Formula; Symmetry; Theory; Result
hcp Lu; -; SCAN; "volume of the conventional unit cell 56.40 Å³; number of atoms in the cell 2"
orthorhombic Ca4Au4AsP3; Fmm2, No. 42; r2SCAN; "cell volume (48 atoms) 1029 Å³; volume per atom 21.43 Å³"
rhombohedral LiNiSb; R-3m, No. 166; PBEsol; "unit cell volume (hexagonal axes, Z = 6) 296.1 Å³; volume per atom 16.45 Å³"
orthorhombic In2AsPS6; Imm2, No. 44; r2SCAN; volume of the unit cell (Z = 2) 510.2 Å³
orthorhombic LuGaTe3; Cmc21, No. 36; r2SCAN+D3(BJ)-ATM; "cell volume (Z = 4) 663.0 Å³; volume per atom 33.15 Å³"
monoclinic Th2MoO4(AsO4)2; C2/c, No. 15; r2SCAN; "cell volume V (Z = 4) 1179 Å³; volume per atom 17.34 Å³"
orthorhombic B3Al4As6Sb; Imm2, No. 44; PBEsol; "unit-cell volume 542.5 Å³; number of atoms in the cell 28; volume per atom 19.37 Å³"
rhombohedral Ti4NbMo3C4; R3m, No. 160; r2SCAN+SOC; "unit cell volume (hexagonal axes, Z = 3) 464.3 Å³; volume per atom 12.90 Å³"